F6 Sr1 Zn1 (P1̄) / r²SCAN (remark: without LO-TO splitting) / ω_max(Γ) 457 cm⁻¹